Task: estimate the r2SCAN+rVV10 result for Cl₄I₂Rb₂Tc [I4/mmm].
Answer: volume of the unit cell (Z = 2) 567.0 Å³ and volume per atom 31.50 Å³

Q: What does DFT-LDA give for SiZr₂ [I4/mcm]?
A: The volume of the unit cell (12 atoms) is 220.9 Å³ and the volume per atom is 18.41 Å³.

Q: What does r2SCAN meta-GGA give for Lu2CoAl3 [P63/mmc]?
A: The volume of the unit cell (Z = 2) is 212.6 Å³ and the volume per atom is 17.72 Å³.

Task: estimate the PET-OMat-S (machine-learned potential) result for NiPtSi₄Zr₂ [Pm].
Answer: volume of the unit cell (Z = 1) 122.2 Å³

Task: estimate the r2SCAN meta-GGA result for GaGe₂Ni₃ [P6/mmm].
Answer: volume of the unit cell (6 atoms) 83.04 Å³

Task: estimate the DFT (PBEsol) result for CuGaMgPt [F4̄3m].
Answer: volume of the unit cell (Z = 4) 229.6 Å³

Task: estimate the rev-vdW-DF2 result for geversite (PtSb₂).
Answer: volume of the unit cell 277.5 Å³, number of formula units Z 4 and volume per atom 23.12 Å³

Q: What does DFT (PBEsol) give for AlGa₇P₈ [P3m1]?
A: The volume of the unit cell is 321.9 Å³, the number of formula units Z is 1 and the volume per atom is 20.12 Å³.

Task: estimate the MACE-MPA-0 (machine-learned potential) result for Al₆CuNi₃ [Amm2].
Answer: volume of the unit cell (20 atoms) 257.8 Å³

Task: estimate the DFT (PBE) result for HgMnS₂ [P4̄m2] (remark: not the ground state).
Answer: volume of the unit cell 96.96 Å³ and number of atoms in the cell 4

Q: What does r2SCAN+rVV10 give for PtSbSr [P6₃/mmc]?
A: The volume of the unit cell (Z = 2) is 160.4 Å³.

Q: What does PET-OMat-S (machine-learned potential) give for PS₂Sc₄Se [Cmmm]?
A: The volume of the unit cell is 301.0 Å³ and the number of atoms in the cell is 16.

Task: estimate the r2SCAN+D3(BJ) result for AgGeS₂Se [C2/m].
Answer: volume of the unit cell (Z = 4) 460.6 Å³

Q: What does PET-OMAD-S (machine-learned potential) give for TiSn3S4Te4 [C2/m]?
A: The volume of the unit cell (24 atoms) is 641.6 Å³ and the volume per atom is 26.73 Å³.

Task: estimate the PET-OMat-S (machine-learned potential) result for Co₂NbS₁₂Ta₅ [P321].
Answer: volume of the unit cell (20 atoms) 338.4 Å³

Q: What does r2SCAN meta-GGA give for Au₂CaGaMg [F222]?
A: The volume of the unit cell (Z = 4) is 421.6 Å³ and the volume per atom is 21.08 Å³.